Computed values

Formula	Symmetry	Theory	Remark	Result
W5Nb11	Pm-3m	r2SCAN meta-GGA	-	unit cell volume 275.5 Å³; number of formula units Z 1
Nb4MgS8	P6_3/mmc	r2SCAN meta-GGA	-	unit cell volume 502.8 Å³; number of formula units Z 2; volume per atom 19.34 Å³
cubic LAO	Pm-3m	PBEsol+D4	-	unit cell volume (Z = 1) 53.02 Å³
GaSnInF6	P3	r2SCAN+rVV10	doubtful	unit cell volume 139.9 Å³; number of atoms in the cell 9; volume per atom 15.55 Å³
ThPd4Ge12	Im-3	r2SCAN meta-GGA	-	unit cell volume (Z = 2) 640.6 Å³
GaPdRuHf	I-4m2	r2SCAN meta-GGA	-	unit cell volume (8 atoms) 124.7 Å³
Bi3SbTe6	P21/m	r2SCAN+rVV10	-	unit cell volume 693.2 Å³; number of formula units Z 2
Ti2GeO6	C2/m	r2SCAN+U	-	unit cell volume (36 atoms) 401.0 Å³; volume per atom 11.14 Å³
C4H4Br2	P-1	r2SCAN+D3(BJ)	-	unit cell volume 285.3 Å³; number of formula units Z 2
Zr3NbSe8	Pmm2	r2SCAN+D3(BJ)	-	unit cell volume (12 atoms) 295.6 Å³; volume per atom 24.63 Å³
CoPd2Ti	P4/mmm	MACE-MPA-0 (machine-learned potential)	-	unit cell volume 56.11 Å³; number of atoms in the cell 4
AlPt4Ba	F-43m	optB86b-vdW	-	unit cell volume 460.8 Å³; number of formula units Z 4